DFT results

niobium nickel selenide Nb2NiSe5 in Cmcm, No. 63 / r²SCAN+rVV10 / 450 nm reflectance: 38 % / 550 nm reflectance: 37 % / 633 nm reflectance: 43 % / 650 nm reflectance: 44 %
intermetallic Y3Cu2Au in P-3m1, No. 164 / DFT-r2SCAN / 450 nm reflectance: 29 % / 550 nm reflectance: 35 % / 633 nm reflectance: 52 % / 650 nm reflectance: 57 %
intermetallic Y2Ga4Al3 in Cmce, No. 64 / DFT-r2SCAN / 450 nm reflectance: 63 % / 550 nm reflectance: 64 % / 633 nm reflectance: 66 % / 650 nm reflectance: 66 %
intermetallic TaRh5In4 in P4/mmm, No. 123 / DFT-r2SCAN / 450 nm reflectance: 45 % / 550 nm reflectance: 49 % / 633 nm reflectance: 50 % / 650 nm reflectance: 51 %
CaYGa in Cmcm / DFT-r2SCAN / 450 nm reflectance: 45 % / 550 nm reflectance: 50 % / 633 nm reflectance: 46 % / 650 nm reflectance: 46 %
Ag6Au5 in C2/m / DFT-r2SCAN / 450 nm reflectance: 49 % / 550 nm reflectance: 75 % / 633 nm reflectance: 84 % / 650 nm reflectance: 85 %
MgNi4P2 in R-3m / DFT-r2SCAN / 450 nm reflectance: 53 % / 550 nm reflectance: 53 % / 633 nm reflectance: 50 % / 650 nm reflectance: 49 %
Hf2MnRu in Fm-3m / DFT-r2SCAN / 450 nm reflectance: 51 % / 550 nm reflectance: 49 % / 633 nm reflectance: 47 % / 650 nm reflectance: 47 %
intermetallic Ba6Ir2Au in P-31m, No. 162 / DFT-r2SCAN / 450 nm reflectance: 38 % / 550 nm reflectance: 35 % / 633 nm reflectance: 42 % / 650 nm reflectance: 45 %
Pd9Bi2Te in P4/mmm / DFT-r2SCAN / 450 nm reflectance: 60 % / 550 nm reflectance: 64 % / 633 nm reflectance: 64 % / 650 nm reflectance: 64 %
copper titanium tantalum sulfide Cu6TiTaS8 in P-4m2, No. 115 / DFT-r2SCAN / 450 nm reflectance: 31 % / 550 nm reflectance: 22 % / 633 nm reflectance: 21 % / 650 nm reflectance: 21 %
UHO in F-43m / DFT-r2SCAN / 450 nm reflectance: 19 % / 550 nm reflectance: 27 % / 633 nm reflectance: 22 % / 650 nm reflectance: 24 %
V2MoRh in P4/mmm / DFT-r2SCAN / 450 nm reflectance: 59 % / 550 nm reflectance: 63 % / 633 nm reflectance: 67 % / 650 nm reflectance: 68 %
intermetallic IrPd2Zn5 in I4/mmm, No. 139 / DFT-r2SCAN / 450 nm reflectance: 45 % / 550 nm reflectance: 58 % / 633 nm reflectance: 64 % / 650 nm reflectance: 66 %
intermetallic Hf2CoRh in P4/mmm, No. 123 / DFT-r2SCAN / 450 nm reflectance: 46 % / 550 nm reflectance: 43 % / 633 nm reflectance: 45 % / 650 nm reflectance: 44 %
intermetallic Pd6Ga2Al in P42/mnm, No. 136 / DFT-r2SCAN / 450 nm reflectance: 51 % / 550 nm reflectance: 55 % / 633 nm reflectance: 61 % / 650 nm reflectance: 62 %
Sr2RhPd3As4 in P-4m2 / DFT-r2SCAN / 450 nm reflectance: 33 % / 550 nm reflectance: 49 % / 633 nm reflectance: 57 % / 650 nm reflectance: 58 %
intermetallic YMgPdIn in F-43m, No. 216 / DFT-r2SCAN / 450 nm reflectance: 40 % / 550 nm reflectance: 31 % / 633 nm reflectance: 52 % / 650 nm reflectance: 57 %
intermetallic Sc5Pd3 in P63/mcm, No. 193 / DFT-r2SCAN / 450 nm reflectance: 40 % / 550 nm reflectance: 52 % / 633 nm reflectance: 59 % / 650 nm reflectance: 59 %
intermetallic Zr5Co2Au2 in Cmce, No. 64 / DFT-r2SCAN / 450 nm reflectance: 56 % / 550 nm reflectance: 55 % / 633 nm reflectance: 57 % / 650 nm reflectance: 58 %
full-Heusler ScPd2Sn / DFT-r2SCAN / 450 nm reflectance: 33 % / 550 nm reflectance: 41 % / 633 nm reflectance: 57 % / 650 nm reflectance: 60 %
scandium zinc germanide ScZnGe in P63/mmc, No. 194 / DFT-r2SCAN / 450 nm reflectance: 53 % / 550 nm reflectance: 52 % / 633 nm reflectance: 55 % / 650 nm reflectance: 55 %
protactinium palladium phosphide PaPdP2 in I4/mmm, No. 139 / DFT-r2SCAN / 450 nm reflectance: 51 % / 550 nm reflectance: 50 % / 633 nm reflectance: 55 % / 650 nm reflectance: 55 %
intermetallic La3Ni2Sn7 in Cmmm, No. 65 / DFT-r2SCAN / 450 nm reflectance: 54 % / 550 nm reflectance: 54 % / 633 nm reflectance: 54 % / 650 nm reflectance: 54 %